Simulation summary

1. rock-salt yttrium bismuthide (space group Fm-3m): PBEsol unit cell volume (8 atoms) 242.7 Å³, volume per atom 30.34 Å³
2. Nb-W compound NbW (space group P4/mmm): AM05 cell volume V 33.76 Å³, number of atoms in the cell 2
3. sodium lithium thorium nitride (NaLiThN2) (space group P3m1): r²SCAN cell volume V 75.20 Å³, number of formula units Z 1
4. barium silver copper telluride (BaAgCuTe2) (space group P4/nmm): HSE06+D3 cell volume (10 atoms) 257.7 Å³
5. calcium acetylide (space group I4/mmm): r2SCAN+rVV10 cell volume V (Z = 2) 94.32 Å³
6. CeB6 (space group Pm-3m): revTPSS conventional cell volume (Z = 1) 68.81 Å³
7. Sn3SSe2 (space group P-3m1): vdW-DF-C09 unit cell volume 158.3 Å³, number of formula units Z 1, volume per atom 26.38 Å³
8. ordered Sn0.5Ge0.5Se2 (space group P-42c): LDA (remark: doubtful: it relaxed to a cell whose proportions differ from the given one's by over 8%) unit-cell volume (12 atoms) 319.2 Å³
9. AgCuSe2 (space group Immm): r2SCAN+rVV10 unit cell volume (Z = 2) 164.7 Å³
10. FeNiTi2O6 (space group R3): PBEsol unit cell volume (hexagonal axes, 30 atoms) 300.9 Å³
11. B1 erbium monosulfide: PBE (remark: not the ground state) unit-cell volume 172.7 Å³, number of formula units Z 4
12. PtCuGaIn (space group F-43m): mBEEF unit cell volume 248.5 Å³, number of atoms in the cell 16, volume per atom 15.53 Å³
13. alpha-MnS (space group Fm-3m): r²SCAN volume of the unit cell (Z = 4) 138.1 Å³
14. Ca6TiO8 (space group Fm-3m): PBEsol cell volume 820.6 Å³, number of formula units Z 4
15. C16H12Cl2N2S3 (space group C2/c): r2SCAN+rVV10 cell volume V (Z = 4) 1649 Å³, volume per atom 11.78 Å³
16. Ba-Pt-Au compound Ba6PtAu (space group P-31c): r²SCAN unit cell volume 831.0 Å³, number of atoms in the cell 16
17. Ba-Pt-Pd-Al compound BaPtPdAl2 (space group Cmme): MACE-MPA-0 (machine-learned potential) conventional cell volume 432.3 Å³, number of atoms in the cell 20, volume per atom 21.61 Å³
18. barium lithium silver antimonide (Ba4Li3AgSb4) (space group Imm2): r2SCAN+rVV10 cell volume 754.5 Å³, number of formula units Z 2
19. Sn4SSe3 (space group R-3m): HSE06 conventional cell volume (hexagonal axes) 634.8 Å³, number of formula units Z 3
20. Nb2CoIrPd8 (space group P-4m2): PBEsol cell volume 182.5 Å³, number of atoms in the cell 12
21. face-centered cubic iridium: PBE volume of the conventional unit cell (4 atoms) 57.91 Å³, volume per atom 14.48 Å³
22. LiBrF4 (space group P-1): r²SCAN conventional cell volume 183.6 Å³, number of atoms in the cell 12, volume per atom 15.30 Å³
23. dicopper oxide (space group Fd-3m): r²SCAN volume of the conventional unit cell (Z = 8) 587.2 Å³
24. Mg-Ni-Al compound Mg2NiAl (space group C2/m): r²SCAN volume of the conventional unit cell 272.0 Å³, number of atoms in the cell 16